With r2SCAN meta-GGA, we obtain for tetragonal Al15 Co17 (space group P4/mmm) (remark: the magnetic order is undecided) a largest atomic moment of 2.24 μB, a magnetisation of 0.00 T, a size of the spin polarisation at Fermi level of 0.00 % and a lead of parallel spins over the best other order of -1 meV per magnetic atom.
With r2SCAN meta-GGA, we obtain for tetragonal Hg1 Mg1 S2 (space group I-42d) an electron Frohlich coupling of 1.08, an electron polaron binding of 29 meV, an electron polaron mass of 0.26 m_e, a hole Frohlich coupling of 2.26 and a hole polaron binding of 62 meV.
Calculations on Pa-3 ZnSe2(100) on P42/mnm NiF2(110) with r2SCAN+rVV10 yield a work of separation of 0.660 J/m², a shortest distance across of 2.21 Å and an interface dipole of -1.26 eV.
Calculations on a vanadium self-interstitial in sulvanite-type Cu3VSe4 with r2SCAN with HSE06 band edges (remark: further charges may be stable) yield a zero phonon line (electron capture at charge +2) of 1.21 eV, a relaxation energy (electron capture at charge +2) of 0.15 eV, a mean phonon energy (electron capture at charge +2) of 24 meV, a lower bound on the Huang Rhys factor (electron capture at charge +2) of 6.3, a classical barrier to nonradiative capture (electron capture at charge +2) of 1.87 eV and an emission peak if radiative (electron capture at charge +2) of 1.06 eV.
Calculations on tetragonal Pd9 Ta2 Y1 (space group P4/mmm) with r2SCAN meta-GGA yield a calculated band gap with spin-orbit coupling of 0.00 eV.
Calculations on rhombohedral In1 O3 Sb1 (space group R3c) with BEEF-vdW yield a volume of 16.3 Å³ per atom.
With r2SCAN meta-GGA, we obtain for B2 RuGa a superconducting gap of 0.17 meV, a London penetration depth of 32 nm, a coherence length of 470 nm, a Sommerfeld coefficient with phonon enhancement of 6.2 mJ/(K² mol of formula units), a states of both spins at Fermi level of 0.88 per eV per atom and a plasma energy of 7.6 eV.
Calculations on monoclinic Bi1 In1 O4 (space group P2/c) with M11 (remark: doubtful) yield a calculated smallest direct gap of 6.393 eV.
With r2SCAN meta-GGA, we obtain for CaMo6S8 (space group R-3) a formation energy of -1.03 eV per atom.
With r2SCAN shifted to the HSE06 gap, we obtain for triclinic AgGaCr2O8·2H2O (space group P-1) a refractive index at long wavelengths of 2.13, an electronic permittivity of 4.52, a refractive index at 589 nm of 2.26, a birefringence at long wavelengths of 0.102, a birefringence at 589 nm of 0.169 and an onset of direct absorption at 1 per μm of 2.82 eV.
With DD-RSH-CAM, we obtain for Sn on Zn's site in ilmenite-type ZnSnO3 (space group R-3) (remark: further charges may be stable) a transition level above valence band (+2/+1) of 4.57 eV, a transition level below conduction band (+2/+1) of 0.07 eV, a transition level above valence band (+1/0) of 4.62 eV and a transition level below conduction band (+1/0) of 0.02 eV.
With r2SCAN+rVV10 with HSE06 band edges, we obtain for a barium-on-strontium antisite in trigonal As2 Ba1 Sr2 (space group P-3m1) (in the growth that favours it most) a formation energy with Fermi level in mid gap of 0.28 eV.
With r2SCAN meta-GGA, we obtain for Ca3C3Se (space group P3m1) a mean electron effective mass of 1.40 electron masses.
Calculations on ZrFe4P2 (space group P42/mnm) with r2SCAN meta-GGA yield a rms displacement along one axis at 0 K (Zr) of 0.038 Å, a rms displacement along one axis at 0 K (Fe) of 0.043 Å and a rms displacement along one axis at 0 K (P) of 0.047 Å.
Calculations on trigonal As2 H2 O6 Ti1 (space group P-3) with G0W0+BSE yield a binding energy of the lowest direct exciton of 1.174 eV, an energy of the lowest bright exciton of 4.145 eV and a refractive index at 589 nm with excitons of 2.127.
With r2SCAN+rVV10, we obtain for triclinic Er6 I10 Ni1 (space group P-1) an elastic constant (C45) of 0.0 GPa, an elastic constant (C46) of -0.8 GPa and an elastic constant (C56) of -0.3 GPa.
Calculations on WRh8 (space group I4/mmm) with r2SCAN meta-GGA yield an elastic constant (C11) of 522 GPa, an elastic constant (C12) of 124 GPa, an elastic constant (C13) of 213 GPa, an elastic constant (C33) of 446 GPa, an elastic constant (C44) of 203 GPa and an elastic constant (C66) of 118 GPa.
With r2SCAN meta-GGA, we obtain for Co2AuTe4 (space group Fd-3m) a mean Bader charge (Co) of 0.16 e, a mean Bader charge (Au) of -0.31 e and a mean Bader charge (Te) of 0.00 e.
With r2SCAN+U, we obtain for orthorhombic Fe2 O5 Zr1 (space group Cmcm) (at 300 K) a cubic forces at classical thermal displacements percent of harmonic of 15, a four phonon percent of heat carrying phonons scattering of 10 and a tunnelling percent of conductivity of 9.
Calculations on cubic Mg1 Ni4 Yb1 (space group F-43m) with r2SCAN meta-GGA yield a mean Bader basin volume (Yb) of 14.5 Å³, a mean Bader basin volume (Mg) of 5.9 Å³ and a mean Bader basin volume (Ni) of 15.5 Å³.
Calculations on orthorhombic Cl3 In1 K2 (space group Pmmn) with r2SCAN+rVV10 yield an electrons per atom (filled shells, K 3p) of 6.0, a band centre from the valence band top (filled shells, K 3p) of -12.98 eV, an electrons per atom (filled shells, In 5s) of 1.8, a band centre from the valence band top (filled shells, In 5s) of -2.37 eV, an electrons per atom (filled shells, In 5p) of 0.9 and an electrons per atom (filled shells, Cl 3p) of 5.7.
Calculations on monoclinic C12H16CuN4O4 (space group P2_1/c) with r2SCAN+rVV10 yield an elastic constant (C44) of 8.1 GPa, an elastic constant (C55) of 5.6 GPa, an elastic constant (C66) of 3.7 GPa, an elastic constant (C15) of 3.1 GPa, an elastic constant (C25) of -0.2 GPa and an elastic constant (C35) of 7.2 GPa.
With r2SCAN meta-GGA, we obtain for tetragonal Fe4 Si7 Ta4 (space group I4/mmm) a vibrational free energy (50 K) of 48 meV/atom, a vibrational free energy (100 K) of 46 meV/atom, a vibrational free energy (200 K) of 35 meV/atom, a vibrational free energy (298 K) of 14 meV/atom, a vibrational free energy (600 K) of -88 meV/atom and a vibrational free energy (1000 K) of -282 meV/atom.
Calculations on tetragonal Co1 Ge4 La2 Pd3 (space group P4mm) with r2SCAN meta-GGA yield a mean Bader basin volume (La) of 21.1 Å³, a mean Bader basin volume (Co) of 14.6 Å³, a mean Bader basin volume (Pd) of 19.7 Å³ and a mean Bader basin volume (Ge) of 17.7 Å³.